Simulation summary

Crystal & Space group & Functional & Result \\
\hline
triclinic MgAg$_{6}$Ga & P$\bar{1}$, no. 2 & r²SCAN & interband ε2 (3 eV) 4.1; interband ε2 (5 eV) 3.6 \\
Pt5AgSi & P4/mmm & r²SCAN & interband ε2 (3 eV) 11; interband ε2 (5 eV) 6.3 \\
hexagonal LaFe$_{2}$Ni$_{3}$ & P6/mmm, no. 191 & r²SCAN & interband ε2 (3 eV) 14; interband ε2 (5 eV) 6.8 \\
tetragonal dimolybdenum boride & I4/mcm, no. 140 & r²SCAN & interband ε2 (3 eV) 22; interband ε2 (5 eV) 15 \\
tetragonal Ir$_{3}$ZnAl$_{2}$ & P4/mmm, no. 123 & r²SCAN & interband ε2 (0.5 eV) 36; interband ε2 (0.75 eV) 20; interband ε2 (1 eV) 9.4; interband ε2 (1.25 eV) 8.2; interband ε2 (1.5 eV) 10; interband ε2 (2 eV) 13 \\
orthorhombic ScRuPdZn & Pmmm, no. 47 & r²SCAN & interband ε2 (3 eV) 17; interband ε2 (5 eV) 8.0 \\
SrRh4Ga6 & P-6m2 & r²SCAN & interband ε2 (0.5 eV) 115; interband ε2 (0.75 eV) 69; interband ε2 (1 eV) 57; interband ε2 (1.25 eV) 37; interband ε2 (1.5 eV) 23; interband ε2 (2 eV) 18 \\
orthorhombic MgNiSb & Pnma, no. 62 & r²SCAN & interband ε2 (3 eV) 12; interband ε2 (5 eV) 9.8 \\
orthorhombic ordered Ba$_{0.5}$Ca$_{0.5}$Si & Amm2, no. 38 & r²SCAN & interband ε2 (3 eV) 12; interband ε2 (5 eV) 5.8 \\
hexagonal Zr$_{4}$AuC$_{2}$Sb & P$\bar{6}$m2, no. 187 & r²SCAN & interband ε2 (0.5 eV) 99; interband ε2 (0.75 eV) 52; interband ε2 (1 eV) 36; interband ε2 (1.25 eV) 27; interband ε2 (1.5 eV) 21; interband ε2 (2 eV) 15 \\
SrPd2Ag10 & Fmmm & r²SCAN & interband ε2 (0.5 eV) 85; interband ε2 (0.75 eV) 54; interband ε2 (1 eV) 27; interband ε2 (1.25 eV) 16; interband ε2 (1.5 eV) 12; interband ε2 (2 eV) 7.6 \\
tetragonal Ca$_{2}$Ni$_{3}$P$_{4}$ & P$\bar{4}$m2, no. 115 & r²SCAN & interband ε2 (0.5 eV) 52; interband ε2 (0.75 eV) 28; interband ε2 (1 eV) 19; interband ε2 (1.25 eV) 14; interband ε2 (1.5 eV) 11; interband ε2 (2 eV) 8.0 \\